First-principles data

At the r2SCAN level, InCu2Lu2 in P4/mbm shows a plasma frequency of 4.50 eV, a rms Fermi velocity of 4.72 ×10⁵ m/s, a resistivity times mean free path of 12.4 ×10⁻¹⁶ Ω m², a lowest plasma frequency of 3.68 eV, a highest plasma frequency of 5.81 eV and a resistivity times mean free path along best axis of 7.83 ×10⁻¹⁶ Ω m².
According to r2SCAN+rVV10, Ca6SiBi2 in P-62m has a plasma frequency of 1.59 eV, a rms Fermi velocity of 2.39 ×10⁵ m/s, a resistivity times mean free path of 50.4 ×10⁻¹⁶ Ω m², a lowest plasma frequency of 1.55 eV, a highest plasma frequency of 1.66 eV and a resistivity times mean free path along best axis of 47.3 ×10⁻¹⁶ Ω m².
At the r2SCAN level, Nb2WMn in Fm-3m shows a plasma frequency of 5.05 eV, a rms Fermi velocity of 5.16 ×10⁵ m/s and a resistivity times mean free path of 10.6 ×10⁻¹⁶ Ω m².
At the r2SCAN level, Rh7Ca3B2 in R-3m shows a plasma frequency of 3.51 eV, a rms Fermi velocity of 3.47 ×10⁵ m/s, a resistivity times mean free path of 15.0 ×10⁻¹⁶ Ω m², a lowest plasma frequency of 3.02 eV, a highest plasma frequency of 4.32 eV and a resistivity times mean free path along best axis of 9.69 ×10⁻¹⁶ Ω m².